First-principles data

[DFT-r2SCAN] Cs2TeCl4I2 in I4/mmm, at 4.5 GPa: lowest zone-center optical phonon frequency (negative if imaginary) = 32.55 cm^-1, ε_∞ (isotropic average) = 5.056, polarization-averaged long-wavelength refractive index = 2.249
[GAM] tetragonal InY₃Zn₂ in P4/mmm, #123: lowest zone-center optical phonon frequency (negative if imaginary) = 84.93 cm^-1
[rVV10] GeZr2S3Se3 in P3m1, +1.5% biaxial strain in the (10-10) plane, other dimensions held: lowest zone-center optical phonon frequency (negative if imaginary) = 18.14 cm^-1
[DFT (LDA)] cubic Cl₂Sr: lowest zone-center optical phonon frequency (negative if imaginary) = 155.6 cm^-1
[DFT-PBEsol] monoclinic InO₈Sc₃Sr₂ in Cm, #8: lowest zone-center optical phonon frequency (negative if imaginary) = 80.13 cm^-1
[DFT-PBEsol] Ta7In in Fm-3m: lowest zone-center optical phonon frequency (negative if imaginary) = 58.98 cm^-1
[DFT-PBEsol] CsHN2MoO9 in P21/c: lowest zone-center optical phonon frequency (negative if imaginary) = 14.02 cm^-1, ε_∞ (isotropic average) = 2.441, polarization-averaged long-wavelength refractive index = 1.562
[r²SCAN+D3(BJ)-ATM] orthorhombic Al₄CO₄ in Cmc2₁, #36, +1% biaxial strain in the (001) plane, other dimensions held: lowest zone-center optical phonon frequency (negative if imaginary) = 160.4 cm^-1, ε_∞ (isotropic average) = 3.152, polarization-averaged long-wavelength refractive index = 1.775 [experiment: unstrained Al4CO4 (orthorhombic): refractive index = 1.985 (at 589 nm, least principal value)]
[MACE-MPA-0 (machine-learned potential)] YCdInO4 in R3m: lowest zone-center optical phonon frequency (negative if imaginary) = 52.33 cm^-1
[MACE-MPA-0 (machine-learned potential)] Mg2GeS4 in P-3m1: lowest zone-center optical phonon frequency (negative if imaginary) = 81.38 cm^-1
[GFN1-xTB (tight binding)] zinc-blende BeSe, +2.4% biaxial strain in the (111) plane: lowest zone-center optical phonon frequency (negative if imaginary) = 515.7 cm^-1
[PET-OMAD-S+D3(BJ) (machine-learned potential)] MgHg2Zn3S6 in P3m1: lowest zone-center optical phonon frequency (negative if imaginary) = 19.05 cm^-1, isotropic average of the lattice thermal conductivity tensor at room temperature = 1.821 W/mK, lattice contribution to the thermal conductivity normal to the c axis at room temperature = 2.529 W/mK, κ_ph ∥ c at room temperature = 0.407 W/mK, orientation-averaged phonon thermal conductivity at room temperature for isotopically pure material = 1.876 W/mK
[DFT-PBEsol] cubic GaNb₆Ni in Pm3̄, #200: lowest zone-center optical phonon frequency (negative if imaginary) = 90.57 cm^-1
[MACE-MPA-0 (machine-learned potential)] monoclinic BaCa₈Sr₄ in C2/m, #12: lowest zone-center optical phonon frequency (negative if imaginary) = 27.56 cm^-1
[DFT-HSE06] MgBeZn2Te4 in R3m, -2.4% biaxial strain in the (10-10) plane, other dimensions held: lowest zone-center optical phonon frequency (negative if imaginary) = 31.19 cm^-1
[DFT-PBEsol] orthorhombic ordered Sc₀.₇₅Al₀.₂₅N in Cmmm, #65: lowest zone-center optical phonon frequency (negative if imaginary) = 177.8 cm^-1, isotropic average of the lattice thermal conductivity tensor at room temperature = 16.29 W/mK, orientation-averaged phonon thermal conductivity at room temperature for isotopically pure material = 16.29 W/mK
[DFT-r2SCAN] RbCaH2F in P4/mmm, +1.6% uniaxial strain along [100]: lowest zone-center optical phonon frequency (negative if imaginary) = 65.59 cm^-1, ε_∞ (isotropic average) = 2.635, polarization-averaged long-wavelength refractive index = 1.623
[DFT-PBEsol] tetragonal ordered Mg₀.₂₅Zn₀.₇₅Pt in I4/mmm, #139: lowest zone-center optical phonon frequency (negative if imaginary) = 77.77 cm^-1
[BLYP] tetragonal AgAu₂Zn in P4/mmm, #123, at 12 GPa (remark: doubtful: it relaxed to a cell whose proportions differ from the given one's by over 8%): lowest zone-center optical phonon frequency (negative if imaginary) = 80.93 cm^-1
[optB86b-vdW] cubic ordered NbW₀.₅Mo₀.₅ in Fm3̄m, #225: lowest zone-center optical phonon frequency (negative if imaginary) = 177.6 cm^-1
[SevenNet-l3i5 (machine-learned potential)] orthorhombic Ge₄Nb₃Ti₄ in Immm, #71: lowest zone-center optical phonon frequency (negative if imaginary) = 50.49 cm^-1
[DFT-HSE06] Na2AgInSe2 in P-6m2: lowest zone-center optical phonon frequency (negative if imaginary) = -43.00 cm^-1
[DFT-PBEsol] orthorhombic CuNiRuTa in Pmmm, #47, -1.6% biaxial strain in the (001) plane: lowest zone-center optical phonon frequency (negative if imaginary) = 143.5 cm^-1
[vdW-DF2] trigonal O₆SeSnSr in P312, #149: lowest zone-center optical phonon frequency (negative if imaginary) = 114.7 cm^-1